Simulation summary

Mg<sub>3</sub>Pd<sub>3</sub>Zn<sub>2</sub> in Immm was studied in GGA-PBEsol, where its compression modulus equals 104 GPa.

C<sub>10</sub>H<sub>18</sub>MnN<sub>4</sub>O<sub>10</sub> in C2/m was studied in r2SCAN+U+rVV10, where its average QTAIM charge of N equals -0.74 e, its average QTAIM charge of H equals 0.47 e, its average QTAIM charge of Mn equals 1.58 e, its average QTAIM charge of C equals 0.57 e and its average QTAIM charge of O equals -1.28 e.

Within r2SCAN+rVV10, I-42d ZnSiAs<sub>2</sub>(110) with a Fm-3m Cu(111) overlayer (remark: this method failed a lab check: work of separation) is found to have a separation work of 1.89 J m⁻².

Ag<sub>2</sub>Sb<sub>3</sub>Se<sub>2</sub>Te<sub>3</sub> in I4/mmm was studied in r2SCAN+rVV10, where its hyperbolic bandwidth equals 1.39 eV and its mean interband ε″ (800–2500 nm) equals 25.